First-principles data

Zr₂Co₅B₄ in Fmmm, no. 69 by r²SCAN → 450 nm reflectance 49 %, 550 nm reflectance 51 %, 633 nm reflectance 56 %, 650 nm reflectance 57 %
La₂Zn₄Al₃Ge in P4̄m2, no. 115 by r²SCAN → 450 nm reflectance 59 %, 550 nm reflectance 60 %, 633 nm reflectance 61 %, 650 nm reflectance 60 %
Y₈AsP₃Se₄ in R3̄m, no. 166 by r²SCAN → 450 nm reflectance 24 %, 550 nm reflectance 17 %, 633 nm reflectance 9 %, 650 nm reflectance 8 %
Rb₂Pb₂PaS₆ in C2/m, no. 12 by r²SCAN+rVV10 → 450 nm reflectance 24 %, 550 nm reflectance 20 %, 633 nm reflectance 17 %, 650 nm reflectance 16 %
La₈Au₂Ga in C2/m, no. 12 by r²SCAN → 450 nm reflectance 64 %, 550 nm reflectance 67 %, 633 nm reflectance 66 %, 650 nm reflectance 66 %
YPdCu in Cmcm, no. 63 by r²SCAN → 450 nm reflectance 47 %, 550 nm reflectance 48 %, 633 nm reflectance 56 %, 650 nm reflectance 57 %
ordered Sr₀.₅Ca₀.₅LaIn₂ in R3̄m, no. 166 by r²SCAN → 450 nm reflectance 66 %, 550 nm reflectance 69 %, 633 nm reflectance 65 %, 650 nm reflectance 63 %
Ba2NiIrIn4 in Amm2 by r²SCAN → 450 nm reflectance 48 %, 550 nm reflectance 45 %, 633 nm reflectance 53 %, 650 nm reflectance 54 %
Ba₃YZn₄ in P4/mmm, no. 123 by r²SCAN → 450 nm reflectance 60 %, 550 nm reflectance 51 %, 633 nm reflectance 58 %, 650 nm reflectance 59 %
CaYZn2 in Fm-3m by r²SCAN → 450 nm reflectance 52 %, 550 nm reflectance 48 %, 633 nm reflectance 44 %, 650 nm reflectance 44 %
HfTi₂Si₂ in P4/mbm, no. 127 by r²SCAN → 450 nm reflectance 45 %, 550 nm reflectance 49 %, 633 nm reflectance 51 %, 650 nm reflectance 50 %
La₄BiSe₂S in Imma, no. 74 by r²SCAN+rVV10 → 450 nm reflectance 27 %, 550 nm reflectance 24 %, 633 nm reflectance 18 %, 650 nm reflectance 17 %
Pd₈AgGa₂ in C2/m, no. 12 by r²SCAN → 450 nm reflectance 55 %, 550 nm reflectance 60 %, 633 nm reflectance 63 %, 650 nm reflectance 64 %
VWB2 in Amm2 by r²SCAN → 450 nm reflectance 49 %, 550 nm reflectance 53 %, 633 nm reflectance 55 %, 650 nm reflectance 55 %
La₂Ag₃Zn₄In in P4̄m2, no. 115 by r²SCAN → 450 nm reflectance 50 %, 550 nm reflectance 60 %, 633 nm reflectance 60 %, 650 nm reflectance 60 %
BiZr₂O₂ in I4/mmm, no. 139 by r²SCAN → 450 nm reflectance 39 %, 550 nm reflectance 38 %, 633 nm reflectance 34 %, 650 nm reflectance 35 %
CaIr₂Al₂ in P4/nmm, no. 129 by r²SCAN → 450 nm reflectance 56 %, 550 nm reflectance 58 %, 633 nm reflectance 55 %, 650 nm reflectance 54 %
Ti₄CrAl₃ in P4/mmm, no. 123 by r²SCAN → 450 nm reflectance 53 %, 550 nm reflectance 52 %, 633 nm reflectance 54 %, 650 nm reflectance 54 %
RbHPo in Amm2, no. 38 by r²SCAN+rVV10 → 450 nm reflectance 39 %, 550 nm reflectance 41 %, 633 nm reflectance 40 %, 650 nm reflectance 40 %
VAs in P-6m2 by r²SCAN → 450 nm reflectance 45 %, 550 nm reflectance 55 %, 633 nm reflectance 49 %, 650 nm reflectance 49 %
ScRu₃Sn₂ in P3̄m1, no. 164 by r²SCAN → 450 nm reflectance 44 %, 550 nm reflectance 46 %, 633 nm reflectance 47 %, 650 nm reflectance 46 %
La₄Ag₃Au in P4/mmm, no. 123 by r²SCAN → 450 nm reflectance 46 %, 550 nm reflectance 59 %, 633 nm reflectance 51 %, 650 nm reflectance 52 %
HoOsB4 in Pbam by r²SCAN → 450 nm reflectance 41 %, 550 nm reflectance 39 %, 633 nm reflectance 38 %, 650 nm reflectance 38 %
PrRu₄B₄ in I4₁/acd, no. 142 by r²SCAN → 450 nm reflectance 53 %, 550 nm reflectance 56 %, 633 nm reflectance 57 %, 650 nm reflectance 57 %
Nb2Au in Fmmm by r²SCAN → 450 nm reflectance 58 %, 550 nm reflectance 59 %, 633 nm reflectance 64 %, 650 nm reflectance 64 %
Ba₂PtSi in R3m, no. 160 by r²SCAN+rVV10 → 450 nm reflectance 39 %, 550 nm reflectance 46 %, 633 nm reflectance 54 %, 650 nm reflectance 55 %
Ca₃Au₂Ga₄ in C2/m, no. 12 by r²SCAN → 450 nm reflectance 60 %, 550 nm reflectance 65 %, 633 nm reflectance 61 %, 650 nm reflectance 61 %
Cu₂TiAl in P6₃/mmc, no. 194 by r²SCAN → 450 nm reflectance 46 %, 550 nm reflectance 51 %, 633 nm reflectance 53 %, 650 nm reflectance 53 %
Mg2PdAgAu4 in P4/mmm by r²SCAN → 450 nm reflectance 60 %, 550 nm reflectance 60 %, 633 nm reflectance 71 %, 650 nm reflectance 74 %
ordered Mg₀.₅Zn₂.₅Pt in Immm, no. 71 by r²SCAN → 450 nm reflectance 55 %, 550 nm reflectance 64 %, 633 nm reflectance 69 %, 650 nm reflectance 70 %
YCu₆In₆ in Immm, no. 71 by r²SCAN → 450 nm reflectance 65 %, 550 nm reflectance 63 %, 633 nm reflectance 59 %, 650 nm reflectance 58 %
Sc₃Ir₄Ga in R3̄m, no. 166 by r²SCAN → 450 nm reflectance 40 %, 550 nm reflectance 50 %, 633 nm reflectance 55 %, 650 nm reflectance 55 %